Task: estimate the PBEsol result for LiPb [Amm2].
Answer: unit-cell volume (4 atoms) 91.56 Å³

Q: What does LDA give for MgHg$_2$Zn$_3$Te$_6$ [P3m1]?
A: The cell volume V is 361.3 Å³ and the number of formula units Z is 1.

Q: What does RPBE give for hcp Pd [P63/mmc]?
A: The unit-cell volume (2 atoms) is 31.60 Å³.

Task: estimate the PBE result for ScHfRu$_2$ [P4/mmm].
Answer: unit cell volume 67.26 Å³ and number of atoms in the cell 4